Computed values

Within DFT (r2SCAN), the (010) surface of Mo2Ni6P3 (Pmmn) (remark: on the Ni side of (010), next to Ni) is found to have a r2SCAN H$_{2}$* dissociation barrier of 0.07 eV.